Simulation summary

1. In<sub>3</sub>La<sub>2</sub>Sr (No. 123): r²SCAN average atomic basin volume of strontium from Bader analysis 21.7 Å3, average atomic basin volume of lanthanum from Bader analysis 26.7 Å3, average atomic basin volume of indium from Bader analysis 38.7 Å3
2. Ca3Cu2In4 (C2/m): r²SCAN average atomic basin volume of calcium from Bader analysis 14.9 Å3, average atomic basin volume of copper from Bader analysis 23.8 Å3, average atomic basin volume of indium from Bader analysis 31.2 Å3
3. Al<sub>2</sub>AgLa (No. 166): r²SCAN average atomic basin volume of lanthanum from Bader analysis 23.4 Å3, average atomic basin volume of silver from Bader analysis 24.4 Å3, average atomic basin volume of aluminum from Bader analysis 18.6 Å3
4. Sn<sub>3</sub>KBr<sub>7</sub> (No. 12): r2SCAN+rVV10 average atomic basin volume of potassium from Bader analysis 24.5 Å3, average atomic basin volume of tin from Bader analysis 23.4 Å3, average atomic basin volume of bromine from Bader analysis 36.8 Å3
5. Sr2Pd4InSn (P-3m1): r²SCAN average atomic basin volume of strontium from Bader analysis 20.4 Å3, average atomic basin volume of palladium from Bader analysis 24.9 Å3, average atomic basin volume of indium from Bader analysis 24.2 Å3, average atomic basin volume of tin from Bader analysis 26.6 Å3
6. MnPdPt2 (I4/mmm): r²SCAN average atomic basin volume of manganese from Bader analysis 10.0 Å3, average atomic basin volume of palladium from Bader analysis 14.8 Å3, average atomic basin volume of platinum from Bader analysis 17.5 Å3
7. Ca2Pd2Au15 (R-3m): r²SCAN average atomic basin volume of calcium from Bader analysis 14.6 Å3, average atomic basin volume of palladium from Bader analysis 18.2 Å3, average atomic basin volume of gold from Bader analysis 20.0 Å3
8. Sc4SiSe2 (Cmcm): r²SCAN average atomic basin volume of scandium from Bader analysis 13.4 Å3, average atomic basin volume of silicon from Bader analysis 35.2 Å3, average atomic basin volume of selenium from Bader analysis 29.3 Å3
9. UK<sub>3</sub>O<sub>4</sub> (No. 13): r2SCAN+U average atomic basin volume of potassium from Bader analysis 19.9 Å3, average atomic basin volume of uranium from Bader analysis 16.2 Å3, average atomic basin volume of oxygen from Bader analysis 16.9 Å3
10. Ru<sub>3</sub>TiBa<sub>4</sub>O<sub>12</sub> (No. 166): r²SCAN average atomic basin volume of barium from Bader analysis 21.6 Å3, average atomic basin volume of titanium from Bader analysis 7.0 Å3, average atomic basin volume of ruthenium from Bader analysis 10.4 Å3, average atomic basin volume of oxygen from Bader analysis 12.1 Å3
11. C<sub>4</sub>H<sub>15</sub>N<sub>9</sub>O<sub>12</sub> (No. 2): r2SCAN+rVV10 average atomic basin volume of carbon from Bader analysis 8.1 Å3, average atomic basin volume of hydrogen from Bader analysis 2.6 Å3, average atomic basin volume of oxygen from Bader analysis 14.7 Å3, average atomic basin volume of nitrogen from Bader analysis 10.1 Å3
12. ZrInMnTe<sub>3</sub> (No. 63): r2SCAN+rVV10 average atomic basin volume of manganese from Bader analysis 14.7 Å3, average atomic basin volume of indium from Bader analysis 27.1 Å3, average atomic basin volume of zirconium from Bader analysis 15.9 Å3, average atomic basin volume of tellurium from Bader analysis 36.7 Å3
13. SnTi<sub>2</sub>Zr (No. 63): r²SCAN average atomic basin volume of zirconium from Bader analysis 17.8 Å3, average atomic basin volume of tin from Bader analysis 31.2 Å3